## PdRhRu12 in P2/m, no. 10
DFT-LDA results
remark: doubtful: it includes the strain energy of another functional's geometry
ΔH_mix relative to PdRu6 (R-3m) and RhRu6 (R-3m): 7.374 meV per atom